Crystal  Space group  Functional  Result
B6MgTa2  P6/mmm  GAM  volume of the unit cell 78.20 Å³; number of formula units Z 1
CaF6W  P312  PBEsol  volume of the unit cell (8 atoms) 122.1 Å³; volume per atom 15.27 Å³
Mg2ScSn  P4/mmm  WC  volume of the unit cell (Z = 1) 86.24 Å³
rubidium tetrafluoroborate  P-43m  r2SCAN  volume of the unit cell (24 atoms) 383.3 Å³
Bi4Se4I3Cl  Cm  r2SCAN+D3(BJ)  volume of the unit cell 814.5 Å³; number of formula units Z 2
H4Na2Zn  Fddd  r2SCAN  volume of the unit cell (56 atoms) 711.2 Å³; volume per atom 12.70 Å³
B1 yttrium arsenide  -  TPSS  volume of the unit cell (Z = 4) 197.0 Å³
1T-tantalum disulfide  -  optB88-vdW  volume of the unit cell (3 atoms) 58.30 Å³
LaMnSi2  P4/mmm  PBEsol  volume of the unit cell 63.47 Å³; number of formula units Z 1
gallium(III) telluride  Cc  vdW-DF-cx  volume of the unit cell 638.3 Å³; number of formula units Z 4
AlGaNi2  P4/mmm  LDA  volume of the unit cell 45.87 Å³; number of formula units Z 1
AgAl2Cu  Cm  PBE  volume of the unit cell 123.2 Å³; number of atoms in the cell 8
In32S32Sn7Te  P1  HSEsol  volume of the unit cell (Z = 1) 1904 Å³; volume per atom 26.45 Å³
Mo2TaW  C2/m  PBEsol  volume of the unit cell 127.3 Å³; number of formula units Z 2
Pt2SnSr5  I4/mcm  SevenNet-l3i5 (machine-learned potential)  volume of the unit cell 1064 Å³; number of formula units Z 4
As2BiY3  P-3m1  PET-OMat-S (machine-learned potential)  volume of the unit cell (6 atoms) 161.3 Å³
ScP  P-6m2  PBEsol  volume of the unit cell 37.81 Å³; number of atoms in the cell 2; volume per atom 18.90 Å³
CoO6Sc2Sn  P-6m2  rigid-ion Morse (force field)  volume of the unit cell (Z = 1) 124.1 Å³
cesium magnesium phosphate  Pnma  HSE06  volume of the unit cell (Z = 4) 489.2 Å³
MoSeTe  P6_3mc  PBE+D2  volume of the unit cell (Z = 2) 137.1 Å³
CuFe2ScZr2  I4mm  r2SCAN  volume of the unit cell (Z = 4) 385.6 Å³
BiGaN2  R-3m  revPBE  volume of the unit cell (hexagonal axes) 166.6 Å³; number of formula units Z 3
C4HfV3  Pm-3m  PBEsol  volume of the unit cell 77.27 Å³; number of atoms in the cell 8
Re4Te5S3  R3m  r2SCAN+rVV10  volume of the unit cell (hexagonal axes) 794.9 Å³; number of formula units Z 3; volume per atom 22.08 Å³
KInS  Cmcm  PBEsol  volume of the unit cell 346.5 Å³; number of formula units Z 4
NbO10Sb2V  Pm  PBEsol  volume of the unit cell 205.1 Å³; number of formula units Z 1
CoIrMgZr  P4/nmm  r2SCAN  volume of the unit cell 128.1 Å³; number of formula units Z 2
AlMg4Pd  I422  HSE12s+SOC  volume of the unit cell (12 atoms) 236.7 Å³
zinc sulfide  P3m1  Stillinger-Weber (force field)  volume of the unit cell 316.0 Å³; number of atoms in the cell 16
NaCl-type cesium chloride  -  r2SCAN  volume of the unit cell (Z = 4) 344.3 Å³
FeCo2Al4  I4/mmm  PBEsol  volume of the unit cell (14 atoms) 178.0 Å³
CuAu-type silver indium sulfide  -  BEEF-vdW  volume of the unit cell (Z = 1) 103.3 Å³